Simulation summary

[DFT (r2SCAN)] Fe3IrRh [Cmcm]: magnetisation = 2.03 T, spin polarisation at Fermi level = -68 %
[r2SCAN+rVV10] Sb (0001) bonded to SnO (001) (litharge structure) (remark: this method failed a lab check: a work of adhesion's change between two substrates): work of separation = 0.33 J/m², work of adhesion (at most twice the metal's surface energy) = 0.33 J/m², contact angle = 85 degrees
[DFT (r2SCAN)] In5La4Ni2 [P2/m]: field gradient Vzz (Ni) = 6.72 ×10²¹ V/m², field gradient's asymmetry (Ni) = 0.37, quadrupole coupling size (Ni) = 26.3 MHz, highest NQR line (Ni) = 13.4 MHz
[hybrid DFT (HSE06)] Mo3O14P2Sr [P2_1/m]: sizes of the largest moments within atomic spheres (Mo) = 0.39 μB
[DFT (r2SCAN)] CuNiSb2(0001) slab [P-3m1], terminated by half a layer of Cu, with Sb beneath: tensile surface stress averaged over directions = 1.7 N/m
[DFT (r2SCAN)] Sr3Ir2In3 [Cmcm] (remark: metallic, and in good metals electrons carry most of the heat): bulk over shear modulus = 2.83, longitudinal sound speed = 3.18 km/s, transverse sound speed = 1.56 km/s, mean sound speed = 1.75 km/s, Debye temperature = 173 K, minimum lattice thermal conductivity = 0.39 W/(m K)
[DFT (r2SCAN)] GdInO4Rb2 [P-3m1]: energy above hull = 17 meV/atom, cohesive energy = 4.69 eV/atom, density = 6.34 g/cm³
[hybrid DFT (HSE06)] MgMn2Se4 [Fd-3m]: computed gap of one spin = 2.70 eV
[DFT (r2SCAN)] As3SeZr2 [P4mm]: magnetic moment = 0.00 μB/atom
[DFT (r2SCAN)] GeMg3O8Zn3 [C2/m]: computed smallest direct gap = 2.785 eV
[r2SCAN+rVV10, with independent particles] AgB3Ta2 [Pmmn]: film's extinction coefficient k at 193 nm = 1.97, film's refractive index n at 193 nm = 1.99, thickness for an optical density of 3 at 193 nm = 54 nm
[HISS] Cd3S2Se [P63mc]: computed band gap = 2.17 eV
[hybrid DFT (HSE06)] CrVO4-type O4PV: computed least direct gap = 3.20 eV
[r2SCAN+rVV10] Be2CdTe5Zn2 [C2]: volume = 26.7 Å³/atom
[r2SCAN+U] MnO6OsSb2 [P2_1/c]: electrons per atom (filled shells, Mn 3d) = 5.2, band centre from the valence band top (filled shells, Mn 3d) = -3.97 eV, electrons per atom (filled shells, Os 5d) = 5.7, band centre from the valence band top (filled shells, Os 5d) = -3.63 eV, electrons per atom (filled shells, Sb 5s) = 1.6, band centre from the valence band top (filled shells, Sb 5s) = -7.26 eV
[DFT (r2SCAN)] Au5PdSc6 [Cmmm]: permittivity at 633 nm (ε1) = -3.6, permittivity at 633 nm (ε2) = 5.2